Computed values

[r2SCAN+D3(BJ)] Te4 Ti3 Zr3 in Amm2, no. 38: unit cell volume = 472.5 Å³, number of formula units Z = 2
[r2SCAN+rVV10] Ba1 Hg1 O2 in R-3m, no. 166: cell volume V (hexagonal axes, 12 atoms) = 280.6 Å³
[r2SCAN+U+rVV10] MnHAsO4·H2O in P21, no. 4: cell volume (80 atoms) = 842.4 Å³
[MACE-MPA-0 (machine-learned potential)] monoclinic ZrO2 in P21/c: unit-cell volume (Z = 4) = 147.7 Å³, volume per atom = 12.31 Å³